When AuCuSn₂ (space group P6̄m2, #187) is calculated with PBEsol, the volume of the conventional unit cell (Z = 2) is 162.9 Å³.
We ran r²SCAN on Ga₃Ta₂Zr₃ (space group P6₃/mcm, #193) and found that its unit cell volume (Z = 2) is 300.2 Å³.
When Mg₂O₆SiSn (space group R3, #146) is calculated with PBEsol, the unit cell volume (hexagonal axes) is 300.1 Å³ and the number of formula units Z is 3.
We ran r²SCAN on Ca₄Fe₂O₁₁Ti₂ (space group Cc, #9) and found that its volume of the conventional unit cell (76 atoms) is 898.3 Å³.
When LiMgP (space group R3̄m, #166) is calculated with PBEsol+D3(BJ), the cell volume (hexagonal axes) is 310.3 Å³ and the number of formula units Z is 6.
When NiRu₄Si₁₀ (space group I4/m, #87) is calculated with PBEsol, the unit cell volume is 416.5 Å³ and the number of atoms in the cell is 30.
When CuAu-I AlAs₂In is calculated with MACE-MPA-0 (machine-learned potential), the cell volume (4 atoms) is 105.3 Å³.
We ran r²SCAN on AgHfTi (space group I4mm, #107) and found that its unit cell volume is 112.3 Å³ and its number of formula units Z is 2.